Simulation summary

According to PBEsol, trigonal MoMn₃Ge₂C₂ in P3m1 has a lowest optical phonon at the zone centre (negative if imaginary) of 86.82 cm⁻¹.